At the MACE-MPA-0 (machine-learned potential) level, Ag₂CoAl₃ intermetallic [#123] shows a unit cell volume of 88.40 Å³, a number of atoms in the cell of 6 and a volume per atom of 14.73 Å³.
According to DFT (LDA), cubic lead hafnium oxide [#221] has a unit cell volume (Z = 1) of 68.08 Å³.